formula; space group; theory; result
monoclinic Bi2 Co1 Rh1 Ti2; Pm; r²SCAN; "avg. Bader charge (Ti) 1.38 e; avg. Bader charge (Co) -0.88 e; avg. Bader charge (Rh) -1.29 e; avg. Bader charge (Bi) -0.29 e"
SrLaIrO6; P-31c; r²SCAN; "avg. Bader charge (Sr) 1.67 e; avg. Bader charge (La) 2.18 e; avg. Bader charge (Ir) 2.42 e; avg. Bader charge (O) -1.05 e"
BaFe2As2; I4/mmm; r²SCAN; "avg. Bader charge (Ba) 1.35 e; avg. Bader charge (Fe) 0.53 e; avg. Bader charge (As) -1.20 e"
monoclinic ordered MnCoGe0.25Si0.75; Pm; r²SCAN; "avg. Bader charge (Mn) 0.73 e; avg. Bader charge (Co) -0.62 e; avg. Bader charge (Ge) -0.39 e; avg. Bader charge (Si) -0.02 e"
MnNiSi; P-62m; r²SCAN; "avg. Bader charge (Mn) 0.70 e; avg. Bader charge (Ni) -0.56 e; avg. Bader charge (Si) -0.14 e"
orthorhombic Al2 Ca6 Sb1; Immm; r²SCAN; "avg. Bader charge (Al) -2.11 e; avg. Bader charge (Sb) -2.26 e"
monoclinic B2 Ba3 S6; C2/c; r2SCAN+rVV10; "avg. Bader charge (Ba) 1.51 e; avg. Bader charge (B) 1.72 e; avg. Bader charge (S) -1.33 e"
Sr3MgAg3; C2/m; r²SCAN; "avg. Bader charge (Sr) 1.27 e; avg. Bader charge (Mg) 1.05 e; avg. Bader charge (Ag) -1.62 e"